LiHgZn3InS6 (C2) by r²SCAN -> total spin moment 0.00 μB per formula unit
Fe3Rh (Fm-3m) by revTPSS -> total magnetic moment 9.23 μB per formula unit
Zn4Al (P-3m1) by PBEsol -> total spin moment per formula unit 0.00 μB
Hf2Mn3Ge (P63/mmc) by SOGGA (remark: other calculations of this phase find no net moment) -> total spin moment 1.09 μB/formula unit
CoCdIn4 (I4/mcm) by PBE -> total magnetic moment 0.00 μB per formula unit
Na2Mg(SO3)2·2H2O (P-1) by r2SCAN+rVV10 -> total magnetic moment 0.00 μB per formula unit
Ba2YAg5S6 (C2/m) by r2SCAN+rVV10 -> magnetic moment 0.00 μB/formula unit
YPtSi (Pnma) by PBE -> magnetic moment 0.00 μB per formula unit